Calculated properties

## orthorhombic YHfNO₂ (space group I2₁2₁2₁)
mBEEF results
volume of the unit cell: 258.6 Å³
number of atoms in the cell: 20
volume per atom: 12.93 Å³

## rhombohedral RbKSe₆At₂ (space group R3)
PET-MAD-S 1.6 (machine-learned potential) results
volume of the unit cell (hexagonal axes): 1385 Å³
number of formula units Z: 3

## tetragonal V₂Ir₃ (space group I4/mmm)
LDA results
volume of the unit cell (10 atoms): 136.7 Å³

## CaPbOPo (space group P4/nmm)
PBEsol results
volume of the unit cell: 205.8 Å³
number of formula units Z: 2
volume per atom: 25.73 Å³

## tetragonal Nb₄GeB (space group P4/mcc)
r2SCAN results
volume of the unit cell (Z = 2): 184.3 Å³

## monoclinic ordered In₁.₅Al₀.₅Te₃ (space group Cm)
HSE06+D3(BJ) results
volume of the unit cell: 611.7 Å³
number of atoms in the cell: 20
volume per atom: 30.58 Å³

## monoclinic Cs₃Nb₄Se₁₂ (space group Cm)
r²SCAN+rVV10 results
volume of the unit cell: 1182 Å³
number of formula units Z: 2

## GaBNP (space group Pmn21)
MS2 results
volume of the unit cell: 92.42 Å³
number of formula units Z: 2
volume per atom: 11.55 Å³